Computed values

Q: What does r²SCAN with spin–orbit coupling give for W2MoTe4Se2 (No. 156)?
A: The conduction-band spin splitting Δc is 18 meV.

Q: What does r²SCAN give for BaBi2Ga2O7 (No. 5)?
A: The electron effective mass me* along the b direction is 0.63 m_0, the electron effective mass along a is 0.73 m_0 and the conduction-band effective mass normal to the (001) plane is 7.7 m_0.